First-principles data

We ran r²SCAN+rVV10 on Pd3P2Se6S2 (P-3m1) (at 300 K) and found that its κ_L along a in a single 100 nm grain is 1.3 W/(m K), its intragrain lattice thermal conductivity along b for a grain size of 100 nm is 1.3 W/(m K) and its lattice thermal conductivity along the c axis within a single 100 nm grain is 0.83 W/(m K).

When YZnAsO (R-3m) (at 300 K) is calculated with r²SCAN, the κ_L along a in a single 100 nm grain is 4.0 W/(m K), the intragrain lattice thermal conductivity along b for a grain size of 100 nm is 4.0 W/(m K) and the lattice thermal conductivity along the c axis within a single 100 nm grain is 2.2 W/(m K).

We ran r²SCAN on RbTmO2 (R-3m) (at 300 K) and found that its κ_L along a in a single 100 nm grain is 8.5 W/(m K), its intragrain lattice thermal conductivity along b for a grain size of 100 nm is 8.5 W/(m K) and its lattice thermal conductivity along the c axis within a single 100 nm grain is 3.6 W/(m K).

When CaAl2O4 (P21/c) (at 600 K) is calculated with r²SCAN, the κ_L along a in a single 100 nm grain is 1.7 W/(m K), the intragrain lattice thermal conductivity along b for a grain size of 100 nm is 1.9 W/(m K) and the lattice thermal conductivity along the c axis within a single 100 nm grain is 2.0 W/(m K).

We ran r²SCAN on GdYV2O8 (I-4m2) (at 300 K) and found that its κ_L along a in a single 100 nm grain is 4.9 W/(m K), its intragrain lattice thermal conductivity along b for a grain size of 100 nm is 4.9 W/(m K) and its lattice thermal conductivity along the c axis within a single 100 nm grain is 6.2 W/(m K).

We ran r²SCAN on KNaAl2O(AsO4)2 (Pnma) (at 300 K) and found that its κ_L along a in a single 100 nm grain is 0.88 W/(m K) and its intragrain lattice thermal conductivity along b for a grain size of 100 nm is 1.6 W/(m K).

When tetragonal lithium ytterbium fluoride (at 600 K) is calculated with r²SCAN, the κ_L along a in a single 100 nm grain is 2.1 W/(m K), the intragrain lattice thermal conductivity along b for a grain size of 100 nm is 2.1 W/(m K) and the lattice thermal conductivity along the c axis within a single 100 nm grain is 2.5 W/(m K).

We ran r²SCAN+U on marinite Li2Co(SO4)2 (at 300 K) and found that its κ_L along a in a single 100 nm grain is 3.0 W/(m K), its intragrain lattice thermal conductivity along b for a grain size of 100 nm is 2.1 W/(m K) and its lattice thermal conductivity along the c axis within a single 100 nm grain is 2.8 W/(m K).

When CsGdZnSe3 (Cmcm) (at 300 K) is calculated with r²SCAN+rVV10, the κ_L along a in a single 100 nm grain is 1.9 W/(m K), the intragrain lattice thermal conductivity along b for a grain size of 100 nm is 0.49 W/(m K) and the lattice thermal conductivity along the c axis within a single 100 nm grain is 1.1 W/(m K).

When SrAl2GeO6 (C2/c) (at 600 K) is calculated with r²SCAN, the κ_L along a in a single 100 nm grain is 1.5 W/(m K), the intragrain lattice thermal conductivity along b for a grain size of 100 nm is 1.3 W/(m K) and the lattice thermal conductivity along the c axis within a single 100 nm grain is 2.1 W/(m K).

We ran r²SCAN+rVV10 on aurivilliusite (Hg2OI) (at 300 K) and found that its κ_L along a in a single 100 nm grain is 0.95 W/(m K), its intragrain lattice thermal conductivity along b for a grain size of 100 nm is 0.75 W/(m K) and its lattice thermal conductivity along the c axis within a single 100 nm grain is 0.37 W/(m K).

When Sr2ScSbO6 (P21/c) (at 600 K) is calculated with r²SCAN, the κ_L along a in a single 100 nm grain is 1.8 W/(m K), the intragrain lattice thermal conductivity along b for a grain size of 100 nm is 1.9 W/(m K) and the lattice thermal conductivity along the c axis within a single 100 nm grain is 1.7 W/(m K).